Computed values

Compound; Space group; Theory; Result
FeTa5; C2/m; DFT-r2SCAN; total spin moment 0.43 μB per formula unit
NiK5Si2O8; Cc; r2SCAN+U; total spin moment 0.00 μB per formula unit
PtCoF6; R-3; DFT-r2SCAN; total magnetic moment 3.00 μB/formula unit
RhBiO3; Cmcm; DFT-HSE06; total spin moment per formula unit 0.00 μB